[PBEsol+D3(BJ)] CO2 (space group P42/mnm): calculated Eg (direct) = 6.944 eV
[r2SCAN + SOC] KZn2BO3Cl2 (space group R32), free holes: thermoelectric power at 900 K and a carrier density of 1e+18 cm⁻³ = 763 μV/K, thermoelectric power at 900 K and a carrier density of 1e+19 cm⁻³ = 565 μV/K, thermoelectric power at 900 K and a carrier density of 1e+20 cm⁻³ = 366 μV/K, thermoelectric power at 900 K and a carrier density of 1e+21 cm⁻³ = 166 μV/K
[r2SCAN+rVV10 and r2SCAN] BiSe2 (space group C2/m): position of the strongest Raman peak = 181 cm⁻¹, area % of the strongest Raman peak = 39, Raman scattering efficiency of the most intense mode = 35000 ×10⁻⁹ per cm per sr, Raman scattering efficiency integrated over the whole spectrum = 91000 ×10⁻⁹ per cm per sr, isotropic average of the electronic dielectric tensor = 14.96
[r2SCAN meta-GGA] (001) Ta3GeN surface (space group Cmcm), top layer TaGe, then Ta and, on the other side, top layer Ta, then N: γ_avg = 2.23 J m-2, tensile surface stress averaged over both faces and all in-plane directions = 4.6 N/m
[HSE06 hybrid DFT] Ga3ScSe2Te4 (space group R3m): calculated energy band gap = 0.00 eV
[r2SCAN meta-GGA] Zn2Ni21B20 (space group I4/mmm): average interband ε₂ between 800 and 2500 nm = 30
[r2SCAN + SOC] Sr6Si2NF (space group Fm-3m) (remark: The undoped crystal's own electrons and holes change the coefficient by 10 μV/K or more up to 10¹⁹ per cm³ at 600 K and up to 10¹⁹ at 900 K, and the second set's often at heavier doping and lower temperature too. Those values hang on the gap, and on giving electrons and holes the same relaxation time. r2SCAN usually makes a gap too narrow. HSE06 gives these bands a gap of 0.38 eV): intrinsic Seebeck coefficient at 300 K = 3 μV/K, intrinsic Seebeck coefficient at 600 K = 54 μV/K, intrinsic Seebeck coefficient at 900 K = 58 μV/K
[r2SCAN meta-GGA] In7Ca (space group Fm-3m): absorptive part of the interband relative permittivity at 3 eV = 4.7, absorptive part of the interband relative permittivity at 5 eV = 2.4
[r2SCAN meta-GGA] OsBi3O7 (space group P21): hole eff. mass (b direction) = 0.37 m_e, effective mass of holes in the a direction = 0.60 m_e, effective mass of holes along c* = 42 m_e
[r2SCAN with HSE06 band edges] TaRhSr2O6 (space group I4/m), rhodium-on-strontium antisite (Rh(Sr)), in the growth that favours it most: defect formation energy with EF halfway between the VBM and CBM = 2.41 eV
[rev-vdW-DF2] Hf3Zr2S5Se5 (space group P3m1): calculated width of the largest electronic gap close to EF = 0.455 eV, calculated electronic gap between occupied and empty levels = 0.455 eV
[PBEsol+DMFT] W2Ti2S7Se (space group P3m1), -1.5% biaxial strain in the (0001) plane: largest long-lived d-shell local moment in the paramagnetic state = 0.050 μB, maximum short-time (τ = 0) d-shell moment = 1.507 μB, quasiparticle mass renormalisation = 1.074
[r2SCAN meta-GGA] Zn12Cu6Ni (space group R-3): abs. cross section per particle volume (small sphere in water, 400–700 nm) = 12 μm²/μm³, abs. cross section per particle volume (small sphere in water, 700–1350 nm) = 3.9 μm²/μm³
[r2SCAN meta-GGA] ZnMgY3 (space group Cmcm): number of interstitial electrons per formula unit = 0.15
[r2SCAN+U shifted to the HSE06 gap] ilmenite-type SnMnO3: ordinary index no at 589 nm (E ⊥ c) = 2.04, refractive index along the c axis at 589 nm = 1.99
[r2SCAN+rVV10] Sr2As (space group I4/mmm) (remark: may be too low, without LO-TO splitting): max. phonon frequency = 174 cm⁻¹
[r2SCAN meta-GGA] Cd2Cs3F7 (space group I4/mmm): C11 = 88.5 GPa, C12 = 28.1 GPa, C13 = 27.8 GPa, C33 = 75.6 GPa, C44 = 11.5 GPa, C66 = 19.2 GPa
[r2SCAN+D3(BJ)] Ta2SnS4Se2 (space group P3m1), +1.2% biaxial strain in the (0001) plane: lattice constant a = 3.485 angstrom, c-axis lattice parameter = 19.14 angstrom, mass per unit volume = 6.327 g/cm^3, ⟨dNN⟩ = 2.565 angstrom, shortest Se nearest-neighbour distance = 2.673 angstrom, d_max from Se to its first coordination shell = 2.677 angstrom
[HSE06 hybrid DFT] ordered AlAs0.375Sb0.625 (space group R3m), at 8 GPa: lattice constant a = 4.087 angstrom, c-axis lattice parameter = 80.34 angstrom, mass per unit volume = 4.499 g/cm^3, ⟨dNN⟩ = 2.480 angstrom, shortest Sb nearest-neighbour distance = 2.541 angstrom, d_max from Sb to its first coordination shell = 2.574 angstrom
[CHGNet 0.3.0 (machine-learned potential)] W5Mo4 (space group P-3m1), +4.5% shear strain between [1-100] and [0001]: frequency of the lowest Γ-point optical mode (negative values denote imaginary frequencies) = 59.11 cm⁻¹
[r2SCAN meta-GGA] SnBaSi2O6 (space group Cmcm): Si rms displacement from equilibrium along a, ⟨u_a²⟩^(1/2), at 298 K = 0.072 angstrom, Si rms displacement from equilibrium along b, ⟨u_b²⟩^(1/2), at 298 K = 0.075 angstrom, square root of the c-axis mean-square displacement (MSD) of Si at 298 K = 0.067 angstrom, O rms displacement from equilibrium along a, ⟨u_a²⟩^(1/2), at 298 K = 0.100 angstrom, O rms displacement from equilibrium along b, ⟨u_b²⟩^(1/2), at 298 K = 0.102 angstrom, square root of the c-axis mean-square displacement (MSD) of O at 298 K = 0.101 angstrom
[r2SCAN meta-GGA] SnPd8Ge2 (space group C2/m): nearest-neighbour Pd–Ge distance = 2.44 angstrom, nearest-neighbour Pd–Sn distance = 2.69 angstrom
[r2SCAN+rVV10] trigonal Ta2C(0001) on monoclinic La2Si2O7(011) (remark: this method failed a lab check: work of separation): W_sep = 1.03 J m-2
[r2SCAN with HSE06's shift] amorphous silicon aluminum phosphorus oxide (Si0.66Al0.27P0.07O1.9) (remark: a learned potential made the glass): calculated Tauc gap energy ET = 6.770 eV, refractive index at 633 nm = 1.493